Sc5MgAg6 (Immm, No. 71) | DFT (r2SCAN) | energy above hull 9 meV/atom | cohesive energy 3.51 eV/atom | states at Fermi level 0.69 per eV per atom | unenhanced Sommerfeld coefficient 19.4 mJ/(mol K²) | density 6.31 g/cm³
VFe4Sn (F-43m) | DFT (r2SCAN) | energy above hull 90 meV/atom | cohesive energy 4.43 eV/atom | states at Fermi level 0.53 per eV per atom | unenhanced Sommerfeld coefficient 7.56 mJ/(mol K²) | density 7.82 g/cm³ | formation energy with spin-orbit coupling 0.007 eV/atom